Calculated properties

r2SCAN predicts that CsCu6P2 (cesium copper phosphide) [I4/mmm, no. 139] has a unit cell volume of 322.4 Å³ and a number of formula units Z of 2.